Calculated properties

formula	space group	method	lowest ω<sub>opt</sub>(Γ) (< 0 if imaginary) [cm^-1]	orientation-averaged linear thermal expansion coefficient α<sub>L</sub>(300 K) [×10⁻⁶ K⁻¹]	average Grüneisen parameter at 300 K	C<sub>p</sub> at 300 K [J/(mol K)]	298.15 K entropy [J/(mol K)]
PdPtCa<sub>2</sub>	Fm-3m, #225	PET-OMAD-S (machine-learned potential)	70.95	17.59	1.835	98.84	169.68